r²SCAN+rVV10 gives Fe3GeO6 in R3 (remark: the magnetic order is undecided) a magnetic moment per formula unit of 0.00 μB.
GGA-PBEsol predicts that ZrTa4As (zirconium tantalum arsenide) in P4/nmm has a magnetic moment per formula unit of 0.00 μB.
r²SCAN predicts that the Au-In compound Au4In7 in P-43m has a magnetic moment per formula unit of 0.00 μB.
r²SCAN predicts that SrHoNiH5 (strontium holmium nickel hydride) in P2_13 (remark: 4f moments left out) has a magnetic moment per formula unit of 0.00 μB.
r²SCAN+rVV10 predicts that MnH2C6O4S in C2/c has a magnetic moment per formula unit of 0.00 μB.
HSE06+D3 predicts that BaSbS2F in Pnma has a magnetic moment per formula unit of 0.00 μB.
HSE gives FeSb2O6 in P4_2/mnm a magnetic moment per formula unit of 0.00 μB.
r²SCAN+rVV10 gives Hg5TeS4 in P3m1 a magnetic moment per formula unit of 0.00 μB.
r²SCAN predicts that BaIn2RuO6 in C2/m (remark: the magnetic order is undecided) has a magnetic moment per formula unit of 2.0 μB.
vdW-DF-C09 gives MnCo4Al5 in P4/mmm (remark: other calculations of this phase find no net moment) a magnetic moment per formula unit of 1.76 μB.
r²SCAN predicts that TaWV2S8 in P3m1 (remark: another spin order may be lower) has a magnetic moment per formula unit of 2.48 μB.
r²SCAN gives TiAl2Si (titanium aluminum silicide) in I4/mmm a magnetic moment per formula unit of 0.00 μB.